| crystal | symmetry | method | magnetic moment per formula unit [μB] |
|---|---|---|---|
| Hf4ZnC2N | R-3m | DFT (r2SCAN) | 0.00 |